formula & space group & theory & average interband ε₂ between 800 and 2500 nm \\
\hline
CuAg3Au4 & #139 & r²SCAN & 9.2 \\
MgAg5 & #12 & r²SCAN & 12 \\
Sr3Ga3Ge2 & Cmcm & r²SCAN & 17 \\
Ti2FePd & #123 & r²SCAN & 43 \\
Pd2Zn & Pnma & r²SCAN & 39 \\
Fe6AlSi & P4/mmm & r²SCAN & 43 \\
LaIr2GeP & P4/nmm & r²SCAN & 26 \\
Pd7Au3Zn2 & Fmmm & r²SCAN & 36 \\